TcIrSi3 (space group No. 116) by DFT (r2SCAN) -> unit cell volume (Z = 4) 281.8 Å³, volume per atom 14.09 Å³
InGa4AlP4Sb2 (space group No. 8) by DFT-PBEsol -> unit cell volume (Z = 2) 569.3 Å³
Ti2Ag3Al3 (space group No. 47) by DFT (r2SCAN) -> unit cell volume 130.8 Å³, number of atoms in the cell 8
TlZrF5 (space group No. 14) by DFT (r2SCAN) -> unit cell volume (28 atoms) 419.7 Å³
LaLuHg2 (space group No. 123) by DFT-PBE -> unit cell volume 108.0 Å³, number of formula units Z 1
BaAgAl2Ge (space group No. 129) by r2SCAN+rVV10 -> unit cell volume 229.8 Å³, number of formula units Z 2, volume per atom 22.98 Å³
hcp Sc (space group No. 194) by WC -> unit cell volume 47.23 Å³, number of atoms in the cell 2, volume per atom 23.62 Å³
Ba6AgAu (space group No. 148) by DFT (r2SCAN) -> unit cell volume (hexagonal axes) 1318 Å³, number of formula units Z 3, volume per atom 54.91 Å³
Fe4Ni3PtSi16 (space group P4/mmm) by DFT (r2SCAN) -> unit cell volume 313.9 Å³, number of formula units Z 1
RbBeAs (space group No. 187) by hybrid DFT (HSE06) -> unit cell volume 73.09 Å³, number of atoms in the cell 3
SnGePb (space group No. 44) by PET-OMat-S (machine-learned potential) -> unit cell volume (Z = 4) 413.5 Å³
SiC (space group Pmm2) by PET-MAD-S 1.6 (machine-learned potential) -> unit cell volume 84.47 Å³, number of formula units Z 4